Computed values

| Crystal | Space group | Method | Result |
|---|---|---|---|
| zincblende MgSe | - | r2SCAN+rVV10 | volume of the conventional unit cell 208.5 Å³; number of atoms in the cell 8 |
| CuGaSi2 (copper gallium silicide) | Cmmm | r2SCAN | unit-cell volume 2758 Å³; number of formula units Z 40; volume per atom 17.24 Å³ |
| Sr2ZrTiO6 (strontium zirconium titanium oxide) | I4/m | rigid-ion Morse (force field) | conventional cell volume 262.0 Å³; number of formula units Z 2 |
| Ag5Mn2F12 | C2/m | r2SCAN+U | unit-cell volume (Z = 2) 550.6 Å³; volume per atom 14.49 Å³ |